Calculated properties

formula, space group, case, theory, remark, result, expt.
Sc3GaO6, R-3, Ni_{Sc} center, HSE, -, transition level above valence band (-1/-2) 5.38 eV; transition level below conduction band (-1/-2) 0.88 eV, -
Ba2SrCaS4, P2/m, -, r2SCAN+rVV10, -, elastic constant (C11) 88.7 GPa; elastic constant (C12) 28.0 GPa; elastic constant (C13) 36.1 GPa; elastic constant (C22) 88.4 GPa; elastic constant (C23) 36.3 GPa; elastic constant (C33) 86.1 GPa, -
SrYIn2, P4/mmm, -, r²SCAN, -, unscreened plasma energy of free electrons 4.61 eV; lowest plasmon 11.58 eV; plasmonic quality −ε1/ε2 at 633 nm 0.10; sunlight absorbed by an opaque piece 40 %; daylight through a 10 nm film 19 %; width of hyperbolic range 0.00 eV, -
(110)-oriented C10H12MnN2O6 surface, C2/c, "top layer H (out of NH2), then H (out of CH), H (out of OH), C (out of C2H), C, H, H, CH (out of C2H), O (out of OH), C (out of CH), NH (out of NH2) and CO, from the bulk band edges", HSE, -, surface ionization energy 5.36 eV, -
YZrTaO6, P42nm, -, GGA-PBEsol, -, lowest optical phonon at the zone centre (negative if imaginary) 67.90 cm⁻¹; mean electronic relative permittivity 4.977; long-wavelength refractive index (mean over directions) 2.231; birefringence (extraordinary less ordinary index) 0.099, -
FeP3, Im-3, -, HSE, -, calculated band gap 0.00 eV, -
La2Cu2Ag3, C2/m, -, r²SCAN, -, "electrons per atom (filled shells, Ag 4d) 9.8; band centre from the Fermi level (filled shells, Ag 4d) -5.16 eV", -
F-43m InP(110) on P-4m2 AlGaAs2(100) [zincblende (110)], -, -, r2SCAN+rVV10, not checked against measurements, valence offset (film less substrate) -0.12 eV; conduction offset (film less substrate) -0.44 eV, -
Mg4NiPb, P4/nbm, -, r²SCAN, -, density 4.88 g/cm³; energy above competing phases 117 meV/atom; cohesive energy 2.42 eV/atom; states at Fermi level 0.41 per eV per atom, -
NiAl(110)/V(110) junction, -, -, r2SCAN+rVV10, -, work of separation 4.36 J/m²; shortest distance across 2.33 Å; contact potential -0.0149 eV, -
HfGe2(010)/Ti3InN(100) junction, -, -, r2SCAN+rVV10, -, work of separation 3.18 J/m²; shortest distance across 2.28 Å; contact potential 0.20 eV, -
(010)-oriented SrMg2CrN4 surface, Pmn21, 11.2 Å thick, GGA-PBEsol, -, surface electron affinity 2.84 eV, -
CdAl4Sb4S, I-4, "temperature: 600, bands: hse06, carriers: holes, doping: 19", "AMSET without the carriers' screening of phonons (r2SCAN's bands fitted to HSE06's, with spin-orbit coupling)", -, mobility of holes at 600 K by AMSET 25 cm²/(V s); mobility of holes at 600 K by AMSET along the second-best axis 27 cm²/(V s); share of polar phonons in the pure crystal's scattering of holes at 600 K 88 %; rate at which polar phonons scatter holes in the pure crystal at 600 K 60.3 per ps; mobility with 10¹⁹ holes per cm³ at 600 K by AMSET 17 cm²/(V s); conductivity with 10¹⁹ holes per cm³ at 600 K by AMSET 28 S/cm, -
CsInSe2, C2/c, -, r²SCAN, -, mean electronic relative permittivity 4.078; long-wavelength refractive index (mean over directions) 2.019, -
Mg2SnNb2O8, C2/c, -, r²SCAN, -, distance to the next valence band 0.11 eV, -
Cd2Zn2SSe3, Amm2, "Bi_{Se} center (site 2 of 2), 1 in every 12 substituted", r2SCAN+D3(BJ), doubtful: it includes the strain energy of another functional's geometry, substitution energy 2.91 eV, -
LiInS2, Pna21, -, HSE, -, calculated band gap 3.32 eV, band gap = 3.56 eV (298 K)
LN-type ZnSnO3, -, -, r²SCAN, -, thermal expansion at 300 K (a) 6.6 ppm/K; thermal expansion at 300 K (b) 6.6 ppm/K; thermal expansion at 300 K (c) 8.7 ppm/K, -
Y6Zn5, Immm, -, r²SCAN, -, density 5.37 g/cm³, -
Cu(NO3)2, I41/a, -, r2SCAN+U+rVV10, -, energy of formation -0.41 eV/atom, Cu(NO3)2 (phase not stated): formation enthalpy = -73.4 kcal/mol (298 K)
Nb3TiN3, Immm, -, LDA, -, density of states within about 0.2 eV of the Fermi level 0.457 states/eV per atom, -
TiTaW2, F-43m, -, r²SCAN, -, bulk modulus 232 GPa, -
(011)-oriented Li3NbO4 surface, P2/c, "top layer Li2O, then O", r²SCAN, -, tensile surface stress averaged over directions 0.0 N/m, -
AgGeSiP3, Cm, "v_{P} center, Wyckoff position 2a at (0.5, 0, 0.29), chemical potentials most favourable to the defect", r2SCAN with HSE06 band edges, -, formation energy with Fermi level in mid gap 0.37 eV, -
Ga2Si4O11, P-1, -, LDA, -, calculated smallest direct gap 3.608 eV, -
Zn4Se3S, I-42m, -, r2SCAN+rVV10, -, bulk modulus 71 GPa, -
Sr3CuAu, C2/m, -, r²SCAN, -, states at Fermi level with spin-orbit coupling 0.69 per eV per atom, -
HfH2(101)/Ca3VN3(010) junction, -, -, r2SCAN+rVV10, this method failed a lab check: work of separation, work of separation 1.17 J/m², -
delafossite CuInO2, R-3m, "uniaxial strain ∥ [11-20]: +1.5%, transverse dimensions constant", HISS, -, lowest optical phonon at the zone centre (negative if imaginary) 128.3 cm⁻¹, -
Fe5O(PO4)3, P21/m, -, r2SCAN+U, -, calculated least direct gap 1.10 eV, -
Pb2ZrTiO6, R3m, "Mo_{Pb} center, Wyck. 3a, frac. coords. 0 0 0", DD-RSH-CAM, -, transition level above valence band (+4/+3) 1.65 eV; transition level below conduction band (+4/+3) 2.71 eV, -
Nb2Se9, P-1, -, HSE06+SOC, -, "undoped Seebeck coefficient (best conducting, 900 K) -823 μV/K; undoped Seebeck coefficient (second, 900 K) 75 μV/K; undoped Seebeck coefficient (third, 900 K) -122 μV/K", -